Computed values

Within LDA, N2SeS2O2 (space group C2/c) is found to have a lowest optical phonon at the zone centre (negative if imaginary) of 45.52 cm⁻¹.
IrNiMg4 (space group P4/mmm) was studied in r2SCAN, where its interband ε2 (0.5 eV) equals 45, its interband ε2 (0.75 eV) equals 24, its interband ε2 (1 eV) equals 20, its interband ε2 (1.25 eV) equals 18, its interband ε2 (1.5 eV) equals 18 and its interband ε2 (2 eV) equals 15.
Within DD-RSH-CAM, O vacancy in NH4MgPO4·6H2O (space group Pmn21) (remark: further charges may be stable) is found to have a transition level above valence band (+2/0) of 4.89 eV and a transition level below conduction band (+2/0) of 4.98 eV.
Within r2SCAN, RbCdCO3F (space group P-6c2) is found to have a static dielectric constant of 6.3.
LaPS (space group Pnma) (T/K = 300) was studied in r2SCAN, where its median free path (heat carriers) equals 27 nm, its median speed (heat carriers) equals 2.7 km/s and its median lifetime (heat carriers) equals 11 ps.
Within r2SCAN, Pd2RhMo (space group P4mm) is found to have a plasma frequency of 6.56 eV, a rms Fermi velocity of 5.48 ×10⁵ m/s, a resistivity times mean free path of 6.56 ×10⁻¹⁶ Ω m², a lowest plasma frequency of 4.60 eV, a highest plasma frequency of 7.35 eV and a resistivity times mean free path along best axis of 5.27 ×10⁻¹⁶ Ω m².
Within r²SCAN+rVV10, OsClF3 (space group P-1) is found to have a mean Bader basin volume (Os) of 12.3 Å³, a mean Bader basin volume (Cl) of 27.4 Å³ and a mean Bader basin volume (F) of 14.2 Å³.
Within r²SCAN+rVV10, C14H12Cl2CuN4S2 (space group P21) is found to have a mean Bader basin volume (Cu) of 12.4 Å³, a mean Bader basin volume (C) of 10.0 Å³, a mean Bader basin volume (N) of 13.7 Å³, a mean Bader basin volume (H) of 5.3 Å³, a mean Bader basin volume (S) of 24.3 Å³ and a mean Bader basin volume (Cl) of 30.0 Å³.
Pt4Mg5Y9 (space group P4/mmm) was studied in r2SCAN (remark: metallic, and in good metals electrons carry most of the heat), where its bulk over shear modulus equals 2.22, its longitudinal sound speed equals 3.91 km/s, its transverse sound speed equals 2.08 km/s, its mean sound speed equals 2.32 km/s, its Debye temperature equals 235 K and its minimum lattice thermal conductivity equals 0.52 W/(m K).
AgSnSeF (space group P4/nmm) was studied in r2SCAN, where its computed band gap equals 1.22 eV.
Within r²SCAN+rVV10 with HSE06 band edges, the monoclinic magnesium molybdate (010)/rhombohedral KNdTe2 (10-14) heterojunction (remark: 4f levels left out) is found to have a valence offset (film less substrate) of -3.57 eV and a conduction offset (film less substrate) of -0.04 eV.
Within r²SCAN+U+rVV10, ludlockite Fe4PbAs10O22 is found to have a largest spin moment within a sphere of 4.02 μB.
AlCo2Fe2 (space group R-3m) was studied in r²SCAN+SOC, where its orbital moments (spins along c, Co) equals 0.056 μB and its orbital moments (spins along a, Co) equals 0.057 μB.
Within PET-OMat-S (machine-learned potential), Zn2Fe5Si (space group Cmmm) (remark: not the ground state) is found to have an elastic Debye temperature of 354.1 K.
calcium ferrite-type Al2CaO4 (space group Pnma) (T/K = 300) was studied in r2SCAN, where its median free path (heat carriers) equals 20 nm, its median speed (heat carriers) equals 5.0 km/s and its median lifetime (heat carriers) equals 3.8 ps.
Ag3Na4KF12 (space group Im-3) was studied in r2SCAN, where its mean Bader basin volume (K) equals 19.7 Å³, its mean Bader basin volume (Na) equals 7.6 Å³, its mean Bader basin volume (Ag) equals 16.4 Å³ and its mean Bader basin volume (F) equals 15.0 Å³.
Within r²SCAN+rVV10, palmierite-type barium orthovanadate (0001) on an α-BiNbO4 (010) substrate is found to have a work of separation of 0.81 J/m², a shortest distance across of 2.20 Å and an interface dipole of -0.56 eV.
fcc palladium (110) on a trigonal lanthanum oxide (01-11) substrate was studied in r²SCAN+rVV10 (remark: this method failed a lab check: work of separation), where its work of separation equals 1.44 J/m².
The (001) surface of LuSn2 (space group Cmcm) (4.3 Å film) was studied in HSE06, where its density of states within about 0.2 eV of the Fermi level equals 0.167 states/eV per atom.
AlZn4AuAgPd3 (space group P4mm) was studied in r²SCAN+rVV10, where its bulk modulus equals 149 GPa.
Ni3P2O8 (space group P-1) was studied in r²SCAN+U, where its elastic constant (C11) equals 167 GPa, its elastic constant (C12) equals 76.6 GPa, its elastic constant (C13) equals 71.9 GPa, its elastic constant (C22) equals 114 GPa, its elastic constant (C23) equals 72.9 GPa and its elastic constant (C33) equals 227 GPa.
SnTe3O8 (space group Ia-3) was studied in r2SCAN, where its mean Bader basin volume (Sn) equals 9.7 Å³, its mean Bader basin volume (Te) equals 17.7 Å³ and its mean Bader basin volume (O) equals 14.4 Å³.
Cm2SiAt2 (space group P-3m1) was studied in r²SCAN+rVV10, where its mean Bader charge (Cm) equals 1.48 e, its mean Bader charge (Si) equals -1.78 e and its mean Bader charge (At) equals -0.60 e.
InPd9V2 (space group P4/mmm) was studied in r2SCAN, where its quadrupole coupling size (In) equals 41.2 MHz and its highest NQR line (In) equals 6.87 MHz.